compound; space group; case; theory; remark; transition level above valence band (+2/+1) [eV]; transition level below conduction band (+2/+1) [eV]; transition level above valence band (+1/0) [eV]; transition level below conduction band (+1/0) [eV]; transition level above valence band (0/-1) [eV]; transition level below conduction band (0/-1) [eV]
rhombohedral Ba₂MgC₆O₆N₆; R3̄, No. 148; V_O; DD-RSH-CAM; further charges may be stable; 1.34; 6.02; 3.28; 4.08; 6.41; 0.94